formula, space group, functional, remark, magnetic moment [μB per formula unit]
LaGdO3, P3m1, HSE06, other calculations of this phase find no net moment, 7.0